First-principles data

monoclinic POF [P2₁] / HSE06 / electronic permittivity 2.60 / refractive index 1.61 / birefringence 0.220 / reflectance below the gap 0.055 / electronic polarisability 3.78 Å³ per formula unit